DFT results

Calculations on La$_{2}$ScAlO$_{6}$ (R$\bar{3}$) with HSE06 yield a net magnetic moment μ of 0.00 Bohr magnetons per atom.
With PW91, we obtain for Ti$_{2}$CSn MAX phase (P6$_{3}$/mmc) (-2% [0001] uniaxial strain) a density of electronic states g(E) within roughly 0.2 eV on either side of the Fermi level of 0.442 states/eV per atom.
Calculations on HfTa2CAs (Cmcm) with r2SCAN yield an atomic volume of 15.1 Å³/atom.
Calculations on Mg$_{3}$In (P6$_{3}$/mmc) with r2SCAN yield a hyperbolic window width ΔE of 0.00 eV, a CIE 1976 a,b chroma of 2, a L* of 93, a red–green coordinate a* of 0.00, a yellowness (b*) of -2 and a lowest principal plasma energy of 6.81 eV.